DFT results

Crystal; Symmetry; Method; Remark; Result
Co2Ni6Rh; No. 12; r2SCAN meta-GGA; -; "volume of the unit cell 198.5 Å³; number of atoms in the cell 18; volume per atom 11.03 Å³"
PtZn2Si; No. 194; DFT (PBEsol); -; volume of the unit cell (8 atoms) 119.0 Å³
ScCu4Sn; F-43m; DFT (PBEsol); -; "volume of the unit cell (24 atoms) 343.8 Å³; volume per atom 14.32 Å³"
Sr5Al6; No. 187; r2SCAN meta-GGA; -; volume of the unit cell (Z = 1) 318.4 Å³
Cu; Fm-3m; DFT (PBEsol); -; "volume of the unit cell 45.36 Å³; number of atoms in the cell 4"
ordered Li2TlI0.5Cl2.5; No. 121; DFT-LDA; -; "volume of the unit cell (24 atoms) 547.7 Å³; volume per atom 22.82 Å³"
Ca4MgAl2Si3O14; No. 1; r2SCAN meta-GGA; -; "volume of the unit cell (24 atoms) 302.4 Å³; volume per atom 12.60 Å³"
Si3GeC2; No. 5; PET-OMat-S (machine-learned potential); -; "volume of the unit cell 165.4 Å³; number of formula units Z 2"
WN; P63/mmc; PET-OMAD-S (machine-learned potential); -; volume of the unit cell (Z = 4) 80.28 Å³
tellurium (Te); No. 152; vdW-DF3-opt1; doubtful: it relaxed to a cell whose proportions differ from the given one's by over 8%; volume of the unit cell (3 atoms) 98.14 Å³
Ta5Cu; No. 65; PET-OMat-S (machine-learned potential); -; volume of the unit cell (Z = 2) 207.6 Å³
HfMoGe; No. 189; r2SCAN meta-GGA; -; "volume of the unit cell 154.1 Å³; number of atoms in the cell 9; volume per atom 17.12 Å³"
CSe2; Cmce; HSE06+D3; -; volume of the unit cell (12 atoms) 398.6 Å³
cinnabar (HgS); P3221; DFT-LDA; -; "volume of the unit cell (6 atoms) 130.7 Å³; volume per atom 21.79 Å³"
HfZrNb2Si8; Imm2; DFT (PBEsol); -; "volume of the unit cell 369.9 Å³; number of formula units Z 2"
YCuS2; No. 156; HSE06 hybrid DFT; -; volume of the unit cell (4 atoms) 82.32 Å³